NbMoSSe3 [P3m1]
functional: GFN1-xTB (tight binding)
remark: doubtful: it relaxed to a cell whose proportions differ from the given one's by over 8%
volume of the conventional unit cell (Z = 1): 109.4 Å³

Cd$_3$Zn$_2$Mg$_3$Se$_8$ [Pm, No. 6]
functional: LDA
volume of the conventional unit cell (16 atoms): 398.0 Å³

YB$_6$ [Pm-3m, No. 221]
functional: PBE
volume of the conventional unit cell: 68.63 Å³
number of formula units Z: 1

wurtzite AlP
functional: r2SCAN+rVV10
volume of the conventional unit cell: 81.64 Å³
number of formula units Z: 2

MgRb$_2$GeO$_4$ [Pca2$_1$, No. 29]
functional: HSE06
volume of the conventional unit cell (Z = 8): 1071 Å³

Be$_2$SiCN$_4$ [I-4, No. 82]
functional: PET-OMAD-S+D3(BJ) (machine-learned potential)
volume of the conventional unit cell (Z = 2): 113.9 Å³

ScHf3Mn8 [Cm]
functional: r2SCAN
volume of the conventional unit cell (24 atoms): 385.7 Å³
volume per atom: 16.07 Å³

Y2CuGe4O12 [P-1]
functional: r2SCAN+U
volume of the conventional unit cell: 251.2 Å³
number of formula units Z: 1

CuAu-ordered GaP$_{0.5}$As$_{0.5}$
functional: PBE+SOC
volume of the conventional unit cell: 90.51 Å³
number of atoms in the cell: 4

AuLaSb$_2$ [P4/nmm, No. 129]
functional: r2SCAN+rVV10
volume of the conventional unit cell (8 atoms): 208.5 Å³

CuSrBaO$_3$ [Imm2, No. 44]
functional: r2SCAN
volume of the conventional unit cell (Z = 2): 189.8 Å³

Cr$_4$BiAgO$_{14}$ [I4, No. 79]
functional: r2SCAN
volume of the conventional unit cell: 587.2 Å³
number of atoms in the cell: 40